Computed values

## Fe2Pd5Pt (space group Pbam)
r²SCAN results
magnetisation μ0M: 0.92 T
spin polarization ratio at the Fermi level: -48 %

## ZrVPd6 (space group P4/mmm)
r²SCAN results
magnetisation μ0M: 0.16 T
spin polarization ratio at the Fermi level: 57 %

## BaNiPuSe3 (space group Cmcm)
r2SCAN+rVV10 results
magnetisation μ0M: 0.31 T
spin polarization ratio at the Fermi level: 100 %

## HgIn2PaI6 (space group R3)
r2SCAN+rVV10 results
magnetisation μ0M: 0.025 T

## Fe7ZnAl4 (space group P-3m1)
r²SCAN results
magnetisation μ0M: 1.31 T

## MnRuRhSb (space group F-43m)
r²SCAN results
magnetisation μ0M: 0.96 T
spin polarization ratio at the Fermi level: 94 %

## Ba2IrIn (space group Cm)
r2SCAN+rVV10 results
magnetisation μ0M: 0.025 T
spin polarization ratio at the Fermi level: 2 %

## K2GeVF6 (space group P-1)
r2SCAN+U results
magnetisation μ0M: 0.23 T

## Co2Pd9Cu (space group P4/mmm)
r²SCAN results
magnetisation μ0M: 0.48 T
spin polarization ratio at the Fermi level: -45 %

## MgInMoF6 (space group P-31c)
r2SCAN+U results
magnetisation μ0M: 0.23 T

## TiMnPt6 (space group P4/mmm)
r²SCAN results
magnetisation μ0M: 0.48 T
spin polarization ratio at the Fermi level: 8 %

## UB4O8 (space group C2/c)
r2SCAN+U results
magnetisation μ0M: 0.21 T

## EuRu2Ge2 (space group I4/mmm)
r²SCAN results
magnetisation μ0M: 0.87 T
spin polarization ratio at the Fermi level: 50 %

## Ti3WAl (space group C2/m)
r²SCAN results
magnetisation μ0M: 0.15 T
spin polarization ratio at the Fermi level: 14 %

## K3Li2F6 (space group Fmmm)
r²SCAN results
magnetisation μ0M: 0.074 T
spin polarization ratio at the Fermi level: -97 %

## Gd3BiSn4O14 (space group R-3m)
r²SCAN results
magnetisation μ0M: 0.28 T

## FeCo2Zn (space group P4/mmm)
r²SCAN results
magnetisation μ0M: 1.55 T
spin polarization ratio at the Fermi level: -35 %

## La2CuPtO6 (space group P2_1/c)
r2SCAN+U results
magnetisation μ0M: 0.092 T

## K3PaPu3Se8 (space group R-3m)
r2SCAN+rVV10 results
magnetisation μ0M: 0.39 T

## Cs2RuI2F4 (space group C2/m)
r2SCAN+rVV10 results
magnetisation μ0M: 0.094 T

## Ni15O16 (space group R-3m)
r2SCAN+U results
magnetisation μ0M: 0.16 T
spin polarization ratio at the Fermi level: 100 %

## Na3CeSn2S6 (space group C2/m)
r²SCAN results
magnetisation μ0M: 0.029 T
spin polarization ratio at the Fermi level: 9 %

## Mn5Co6Ru (space group Cmmm)
r²SCAN results
magnetisation μ0M: 2.06 T
spin polarization ratio at the Fermi level: 79 %

## TlPuH2Cl8 (space group P-1)
r2SCAN+rVV10 results
magnetisation μ0M: 0.11 T

## Mn3Rh3Se8 (space group R-3m)
r²SCAN results
magnetisation μ0M: 0.16 T
spin polarization ratio at the Fermi level: 100 %

## KHfCl14 (space group P1)
r2SCAN+rVV10 results
magnetisation μ0M: 0.025 T

## KBa4F10 (space group I4/m)
r²SCAN results
magnetisation μ0M: 0.039 T
spin polarization ratio at the Fermi level: -99 %

## MnCoAs2 (space group P-3m1)
r²SCAN results
magnetisation μ0M: 0.81 T
spin polarization ratio at the Fermi level: 52 %

## Ni8Pt2Cu (space group C2/m)
r²SCAN results
magnetisation μ0M: 0.60 T
spin polarization ratio at the Fermi level: -70 %

## Tl3Ce3PaSe8 (space group R-3m)
r2SCAN+rVV10 results
magnetisation μ0M: 0.095 T

## Pt2NiAl (space group Cmmm)
r²SCAN results
magnetisation μ0M: 0.18 T
spin polarization ratio at the Fermi level: -44 %

## ScCrO2Cl2 (space group Pmm2)
r2SCAN+U+rVV10 results
magnetisation μ0M: 0.34 T